When CaNd6Sc7Te14 (R-3) is calculated with r2SCAN (remark: 4f moments left out), the magnetic moment is 0.00 μB/formula unit.
We ran r2SCAN on YGaN2 (Pmc21) and found that its net moment per formula unit is 0.00 μB.
When MnCu2 (Pnma) is calculated with PBE, the total magnetic moment per formula unit is 0.00 μB.
When CaBe2Zn2P3 (R-3m) is calculated with r2SCAN, the magnetic moment per formula unit is 0.00 μB.
When V2CrH6 (Immm) is calculated with r2SCAN, the total spin moment is 0.00 μB per formula unit.
When CsSbF6 (P63/mmc) is calculated with HSE06, the total spin moment is 0.00 μB/formula unit.
When Sr2TiF6 (Cmcm) is calculated with r2SCAN+U (remark: the magnetic order is undecided), the total magnetic moment is 2.00 μB/formula unit.
When CsPt2Ge (R-3m) is calculated with PBE, the net magnetic moment per formula unit is 0.00 μB.
We ran PBE+U on KCrOF3 (Pbam) and found that its magnetic moment per formula unit is 0.00 μB.
We ran r2SCAN on HfZr2N4 (Fd-3m) and found that its total spin moment is 0.00 μB/formula unit.
We ran r2SCAN on LiNbO3 (Ama2) and found that its net magnetic moment is 0.00 μB/formula unit.
We ran PBE0 on Cs2RbPb4CuF12 (C2/m) and found that its total magnetic moment per formula unit is 0.00 μB.
We ran HSE06 on Co2AgAl2 (C2/m) (remark: another spin order may be lower) and found that its net moment is 3.65 μB/formula unit.
We ran r2SCAN on Sr2Y3N3H4 (I4/mmm) and found that its net moment is 0.00 μB per formula unit.
We ran WC on MnPt10 (C2/m) (remark: another spin order may be lower) and found that its net moment is 4.30 μB per formula unit.
We ran r2SCAN on NaMgPO4 (Pnma) and found that its total magnetic moment is 0.00 μB per formula unit.
When SrFe2O4 (P21) is calculated with r2SCAN, the net moment is 0.00 μB/formula unit.
When Ta4Tc (R-3m) is calculated with r2SCAN, the net moment is 0.00 μB/formula unit.
We ran r2SCAN on YTaB4 (Cmmm) and found that its net magnetic moment is 0.00 μB/formula unit.
When GdO2 (C2/m) is calculated with HSE06 (remark: other calculations of this phase find no net moment), the total magnetic moment is 7.00 μB per formula unit.
When Li2Lu2Cu2P3 (R-3m) is calculated with r2SCAN, the total magnetic moment is 0.00 μB per formula unit.
When Li4Cd3Ga (P-4m2) is calculated with r2SCAN+rVV10, the total spin moment per formula unit is 0.00 μB.
We ran r2SCAN+rVV10 on Ba4Zr3TiS12 (P21/c) and found that its total magnetic moment is 0.00 μB/formula unit.
When Ti3Mn2Fe (P4/mmm) is calculated with r2SCAN (remark: doubtful), the net magnetic moment per formula unit is 2.20 μB.
When Ti4VTe8 (R-3m) is calculated with r2SCAN+rVV10, the net magnetic moment per formula unit is 0.9 μB.
When rock-salt BaO (Fm-3m) is calculated with HSE06, the magnetic moment per formula unit is 0.00 μB.
We ran r2SCAN on Ir2SnGe (Pmmn) and found that its magnetic moment per formula unit is 0.00 μB.
When InF (P4/nmm) is calculated with r2SCAN+U, the total spin moment is 0.00 μB/formula unit.
We ran PBEsol on Ba2Mn2Ni2Sb3As (C2) (remark: another spin order may be lower) and found that its net moment is 6.44 μB/formula unit.
When AgCuCdSnSe4 (I-4) is calculated with HSE06+D3, the magnetic moment per formula unit is 0.00 μB.
When Mn3Cr3O8 (C2/m) is calculated with r2SCAN+U, the magnetic moment is 3.00 μB/formula unit.
We ran r2SCAN+rVV10 on K2Mn(BO3)2 (R-3m) and found that its magnetic moment per formula unit is 0.00 μB.